crystal	symmetry	functional	result
triclinic Ca8Mo15O32Se	P1, #1	r²SCAN+U	atomic volume 13.5 A^3/atom
C10H14MnN8O2	P-1	r²SCAN+rVV10	elastic constant C11 27.1 GPa; elastic constant C12 10.9 GPa; elastic constant C13 12.6 GPa; elastic constant C22 31.1 GPa; elastic constant C23 9.7 GPa; elastic constant C33 25.2 GPa